DFT results

* CdSiAsP (#24): PBEsol, with the gap widened to HSE06's electronic permittivity with the gap widened to HSE06's 10.3, static permittivity with the gap widened to HSE06's 12.8
* MgAl2GeN4 (I-42m): PBEsol, with the gap widened to HSE06's electronic permittivity with the gap widened to HSE06's 4.3, static permittivity with the gap widened to HSE06's 8.2
* orthorhombic beryllium silicon nitride (#33): PBEsol, with the gap widened to HSE06's electronic permittivity with the gap widened to HSE06's 4.1, static permittivity with the gap widened to HSE06's 8.3